IrTi7 in Fm-3m / DFT (PBEsol) / conventional cell volume: 511.6 Å³ / number of atoms in the cell: 32
IrPt5Ni3 in P31m / r2SCAN meta-GGA / volume of the unit cell: 126.0 Å³ / number of formula units Z: 1